Computed values

compound	space group	theory	result
LaAgC	C2/m	r²SCAN	partial DOS of La 5d states at E_F per eV and La atom 0.68; partial DOS of La 4f states at E_F per eV and La atom 0.10; partial DOS of Ag 4d states at E_F per eV and Ag atom 0.027; partial DOS of C 2p states at E_F per eV and C atom 0.26
BaMg2Sn2	P4/nmm	r²SCAN	partial DOS of Ba 5d states at E_F per eV and Ba atom 0.14; partial DOS of Sn 5s states at E_F per eV and Sn atom 0.033; partial DOS of Sn 5p states at E_F per eV and Sn atom 0.41
Ag5Au7	C2/m	r²SCAN	partial DOS of Ag 4d states at E_F per eV and Ag atom 0.043; partial DOS of Au 5d states at E_F per eV and Au atom 0.071
Ce2Ir3Cu	R-3m	r²SCAN	partial DOS of Ce 5d states at E_F per eV and Ce atom 0.56; partial DOS of Ce 4f states at E_F per eV and Ce atom 1.56; partial DOS of Ir 5d states at E_F per eV and Ir atom 0.35; partial DOS of Cu 3d states at E_F per eV and Cu atom 0.18
MnZn2Ga	P4/mmm	r²SCAN	partial DOS of Mn 3d states at E_F per eV and Mn atom 0.59; partial DOS of Zn 3d states at E_F per eV and Zn atom 0.009; partial DOS of Ga 4s states at E_F per eV and Ga atom 0.061; partial DOS of Ga 4p states at E_F per eV and Ga atom 0.25
MoRhPt	Imm2	r²SCAN	partial DOS of Mo 4d states at E_F per eV and Mo atom 0.75; partial DOS of Rh 4d states at E_F per eV and Rh atom 0.50; partial DOS of Pt 5d states at E_F per eV and Pt atom 0.30
HfTi2GaC	P4/mmm	r²SCAN	partial DOS of Hf 5d states at E_F per eV and Hf atom 0.59; partial DOS of Ti 3d states at E_F per eV and Ti atom 0.91; partial DOS of Ga 4s states at E_F per eV and Ga atom 0.004; partial DOS of Ga 4p states at E_F per eV and Ga atom 0.051; partial DOS of C 2p states at E_F per eV and C atom 0.042
Ni4PtSe8	C2/m	r²SCAN	partial DOS of Ni 3d states at E_F per eV and Ni atom 0.64; partial DOS of Pt 5d states at E_F per eV and Pt atom 0.40; partial DOS of Se 4p states at E_F per eV and Se atom 0.48
Ba3Ag3Al	C2/m	r²SCAN	partial DOS of Ba 5d states at E_F per eV and Ba atom 0.88; partial DOS of Ag 4d states at E_F per eV and Ag atom 0.037; partial DOS of Al 3p states at E_F per eV and Al atom 0.73
Y2Ni	C2/m	r²SCAN	partial DOS of Y 4d states at E_F per eV and Y atom 0.91; partial DOS of Ni 3d states at E_F per eV and Ni atom 0.29
MgCoNiSn	F-43m	r²SCAN	partial DOS of Co 3d states at E_F per eV and Co atom 0.36; partial DOS of Ni 3d states at E_F per eV and Ni atom 0.22; partial DOS of Sn 5s states at E_F per eV and Sn atom 0.030; partial DOS of Sn 5p states at E_F per eV and Sn atom 0.28
CaLa3Au4	I4/mmm	r²SCAN	partial DOS of Ca 3d states at E_F per eV and Ca atom 0.33; partial DOS of La 5d states at E_F per eV and La atom 0.96; partial DOS of La 4f states at E_F per eV and La atom 0.13; partial DOS of Au 5d states at E_F per eV and Au atom 0.092
ScHfRuZn	P4mm	r²SCAN	partial DOS of Sc 3d states at E_F per eV and Sc atom 0.48; partial DOS of Hf 5d states at E_F per eV and Hf atom 0.66; partial DOS of Ru 4d states at E_F per eV and Ru atom 0.17; partial DOS of Zn 3d states at E_F per eV and Zn atom 0.018
Y3Cu4Sn4	Immm	r²SCAN	partial DOS of Y 4d states at E_F per eV and Y atom 0.34; partial DOS of Cu 3d states at E_F per eV and Cu atom 0.062; partial DOS of Sn 5s states at E_F per eV and Sn atom 0.010; partial DOS of Sn 5p states at E_F per eV and Sn atom 0.16
Mg16InAl12	I-43m	r²SCAN	partial DOS of In 5s states at E_F per eV and In atom 0.092; partial DOS of In 5p states at E_F per eV and In atom 0.31; partial DOS of Al 3p states at E_F per eV and Al atom 0.28
Sr2Pd2Pb	C2/c	r²SCAN	partial DOS of Sr 4d states at E_F per eV and Sr atom 0.49; partial DOS of Pd 4d states at E_F per eV and Pd atom 0.33; partial DOS of Pb 6s states at E_F per eV and Pb atom 0.033; partial DOS of Pb 6p states at E_F per eV and Pb atom 0.97
VIrPd2	Amm2	r²SCAN	partial DOS of V 3d states at E_F per eV and V atom 0.86; partial DOS of Ir 5d states at E_F per eV and Ir atom 0.74; partial DOS of Pd 4d states at E_F per eV and Pd atom 0.53
Co5Rh	Cmmm	r²SCAN	partial DOS of Co 3d states at E_F per eV and Co atom 0.65; partial DOS of Rh 4d states at E_F per eV and Rh atom 0.65
Y12Co6Bi	Im-3	r²SCAN	partial DOS of Y 4d states at E_F per eV and Y atom 0.52; partial DOS of Co 3d states at E_F per eV and Co atom 0.35; partial DOS of Bi 6s states at E_F per eV and Bi atom 0.007; partial DOS of Bi 6p states at E_F per eV and Bi atom 0.097
Ti3PdZn4	P4/mmm	r²SCAN	partial DOS of Ti 3d states at E_F per eV and Ti atom 0.77; partial DOS of Pd 4d states at E_F per eV and Pd atom 0.17; partial DOS of Zn 3d states at E_F per eV and Zn atom 0.011
Ba2Rh2Sb	C2/c	r2SCAN+rVV10	partial DOS of Ba 5d states at E_F per eV and Ba atom 0.14; partial DOS of Rh 4d states at E_F per eV and Rh atom 0.19; partial DOS of Sb 5s states at E_F per eV and Sb atom 0.015; partial DOS of Sb 5p states at E_F per eV and Sb atom 0.17
PdCu2Zn	P4/mmm	r²SCAN	partial DOS of Pd 4d states at E_F per eV and Pd atom 0.12; partial DOS of Cu 3d states at E_F per eV and Cu atom 0.048; partial DOS of Zn 3d states at E_F per eV and Zn atom 0.007
Ca5Mg	P4/mmm	r²SCAN	partial DOS of Ca 3d states at E_F per eV and Ca atom 0.84
Ni3Cr2Ti(PO4)6	R3	r2SCAN+U	partial DOS of Ni 3d states at E_F per eV and Ni atom 0.44; partial DOS of Cr 3d states at E_F per eV and Cr atom 0.096; partial DOS of Ti 3d states at E_F per eV and Ti atom 0.017; partial DOS of P 3p states at E_F per eV and P atom 0.010; partial DOS of O 2p states at E_F per eV and O atom 0.28